Y2AlCo2Ir (space group C2/m) by r2SCAN -> unit cell volume 197.8 Å³, number of atoms in the cell 12